First-principles data

Rb2Li2SiO4 (No. 2)
functional: r²SCAN
total magnetic moment: 0.00 μB per formula unit

Zr6CoGa2 (No. 189)
functional: r²SCAN
remark: the magnetic order is undecided
total magnetic moment: 1.3 μB/formula unit

Mn2FeCoNi8 (No. 69)
functional: MS-PBEl
remark: not the ground state
total magnetic moment per formula unit: 17.00 μB

FeCoPd6 (No. 123)
functional: r²SCAN
magnetic moment: 7.65 μB per formula unit

AgCuRh2O4 (No. 166)
functional: r²SCAN
magnetic moment per formula unit: 0.00 μB

Na17CaMg18RhBi17 (No. 25)
functional: r2SCAN+rVV10
remark: the magnetic order is undecided
magnetic moment: 1.00 μB/formula unit

PtAu2Te6 (No. 162)
functional: r2SCAN+rVV10
total spin moment: 0.00 μB per formula unit

GeMoSe5 (No. 4)
functional: r2SCAN+rVV10
total spin moment per formula unit: 0.00 μB

Tl3SbS3 (No. 160)
functional: r²SCAN
magnetic moment per formula unit: 0.00 μB

spinel cadmium ferrite
functional: B3LYP
remark: in its own antiferromagnetic order
total spin moment: 0.00 μB per formula unit

TiMn4Co8Si3 (No. 221)
functional: r²SCAN
net moment: 20.0 μB/formula unit

BaScGe (P4/nmm)
functional: r2SCAN+rVV10
magnetic moment: 0.82 μB/formula unit

Ac3PuO7 (Cmcm)
functional: r2SCAN+U
magnetic moment: 3.00 μB/formula unit

Zr7N8 (No. 2)
functional: r2SCAN+rVV10
magnetic moment: 0.00 μB per formula unit

Ca2NiO4 (No. 227)
functional: HSE06
remark: another spin order may be lower
net magnetisation per formula unit: 4.00 μ_B

LiMn11Ge11O32(CO4) (No. 1)
functional: HSE06
remark: the magnetic order is undecided
magnetic moment: 4.00 μB per formula unit